NaNbN2 (space group R-3m, #166); r2SCAN; volume of the unit cell (hexagonal axes, Z = 3): 142.5 Å³; volume per atom: 11.87 Å³
CsCl-type TmAu; SCAN; volume of the unit cell: 42.42 Å³; number of atoms in the cell: 2; volume per atom: 21.21 Å³
BaAu2Al2 (space group P4/nmm); rSCAN; unit-cell volume: 226.9 Å³; number of atoms in the cell: 10
Ca2InCuP2 (space group P-6m2, #187); HSE06; volume of the unit cell (6 atoms): 131.7 Å³
RbCdInBr6 (space group P312, #149); PET-OMAD-S (machine-learned potential); cell volume V: 326.4 Å³; number of formula units Z: 1
Cu4AgIn (space group Cmmm, #65); HISS+SOC; cell volume V: 172.5 Å³; number of atoms in the cell: 12
Li2ThN2 (space group P-3); r2SCAN; unit cell volume (15 atoms): 195.6 Å³
RbLi2BiCl6 (space group R-3); PBEsol; unit cell volume (hexagonal axes): 878.9 Å³; number of atoms in the cell: 30; volume per atom: 29.30 Å³
Cs2HfCl3I3 (space group R3m, #160); SevenNet-l3i5 (machine-learned potential); unit cell volume (hexagonal axes): 1154 Å³; number of formula units Z: 3; volume per atom: 42.74 Å³
BaFe2C2 (space group I4/mmm, #139); AM05; unit-cell volume (10 atoms): 135.1 Å³; volume per atom: 13.51 Å³
Li3TlRh2O6 (space group C2/m, #12); r2SCAN; unit cell volume (24 atoms): 247.9 Å³
ScTa2Ga4 (space group I4/mmm, #139); r2SCAN; cell volume V (Z = 2): 239.4 Å³
MgCd3HgTe5 (space group Cm); PET-OMat-S (machine-learned potential); cell volume: 721.6 Å³; number of formula units Z: 2
Li2ZnGe (space group Pmmn, #59); r2SCAN; unit cell volume: 117.8 Å³; number of formula units Z: 2; volume per atom: 14.72 Å³
K2MnCl4Br2 (space group I4/mmm); PET-OMat-S (machine-learned potential); unit-cell volume (18 atoms): 518.0 Å³
RuSi2 (space group Fm-3m); HSE06; unit-cell volume: 176.7 Å³; number of formula units Z: 4
CdZnSSe (space group P3m1, #156); Stillinger-Weber (force field); volume of the unit cell: 281.0 Å³; number of formula units Z: 3
WTiO4 (space group I-4m2, #119); PET-MAD-S 1.6 (machine-learned potential); cell volume V (12 atoms): 133.3 Å³
Sr4BiBr5 (space group C2/m, #12); PET-MAD-S 1.6 (machine-learned potential); volume of the unit cell: 769.0 Å³; number of atoms in the cell: 20; volume per atom: 38.45 Å³
LaCu2In3 (space group P6/mmm, #191); MACE-MPA-0 (machine-learned potential); volume of the unit cell: 132.0 Å³; number of formula units Z: 1; volume per atom: 22.00 Å³
HHgCl3 (space group P-1, #2); SCAN+rVV10; volume of the unit cell: 242.9 Å³; number of atoms in the cell: 10; volume per atom: 24.29 Å³
PbSrFeBiO6 (space group F-43m, #216); CHGNet 0.3.0 (machine-learned potential) (remark: not the ground state); unit cell volume (Z = 4): 559.5 Å³; volume per atom: 13.99 Å³
C4H10Cl2N2NiO2 (space group P21/c, #14); r²SCAN+rVV10; unit cell volume: 463.3 Å³; number of formula units Z: 2
AlTiO3(OH) (space group Pm, #6); r2SCAN; conventional cell volume (7 atoms): 60.27 Å³; volume per atom: 8.610 Å³
MnO (space group R3m); PBEsol (remark: not the ground state); cell volume V (hexagonal axes): 239.3 Å³; number of atoms in the cell: 18; volume per atom: 13.29 Å³
Sc2Mg3Co3 (space group R-3m, #166); r2SCAN; unit cell volume (hexagonal axes, Z = 3): 424.1 Å³
Ag2Au5Zn (space group I4/mmm, #139); r2SCAN; unit cell volume (Z = 2): 272.2 Å³
Pd3Au2Sn (space group P2/m, #10); PBEsol; unit cell volume: 97.12 Å³; number of formula units Z: 1
RePt8 (space group I4/mmm, #139); GFN1-xTB (tight binding); unit cell volume: 310.9 Å³; number of atoms in the cell: 18
Pb2SnTiO6 (space group I4/m); RPBE; volume of the unit cell (20 atoms): 270.1 Å³
FeCo3S4 (space group I-42m, #121); rVV10; unit-cell volume (Z = 2): 258.5 Å³; volume per atom: 16.16 Å³
PdSnSe4 (space group P21/c); rVV10; unit cell volume: 302.3 Å³; number of atoms in the cell: 12; volume per atom: 25.19 Å³